Formula & Symmetry & Case & Functional & Remark & Result \\
\hline
GaSeCl & Pnnm & - & r2SCAN+rVV10 & - & theoretical lowest direct bandgap 3.11 eV \\
SrSiTeO$_{6}$ & P-6c2 & - & PBEsol & - & static dielectric constant κ 9.0 \\
Hf$_{2}$ONCl$_{2}$ & R3m & - & r2SCAN, for the best-conducting or the mean polarisation & - & photon energy at which the interband ε$_{2}$ reaches 1 for the best-conducting or the mean polarization 0.83 eV; energy of the first plasmon for the polarisation of highest conductivity or averaged over polarisations 0.80 eV \\
(10-10)-oriented YScZn$_{2}$Sn$_{2}$ surface & P6$_{3}$/mmc & terminated by ZnSn over YSc & r²SCAN & - & mean of the two principal surface stresses (tension positive) 1.8 N/m \\
RbCdPuTe$_{3}$ & Cmcm & - & r2SCAN+rVV10 & - & formation energy per atom -1.16 eV per atom \\
Ca$_{3}$Ni$_{14}$Si & Cmmm & - & r²SCAN & - & shear modulus 71 GPa; modulus of elasticity in tension 183 GPa \\
amorphous Zr76Al24 oxide & - & - & r2SCAN with HSE06's shift & a learned potential made the glass & theoretical Tauc bandgap E$_{g}$ 5.134 eV; refractive index at 633 nm 2.103 \\
(010)-oriented Ni$_{7}$PdSi$_{8}$ surface & P-1 & terminated by Si over Pd & r²SCAN & - & work function φ 4.79 eV \\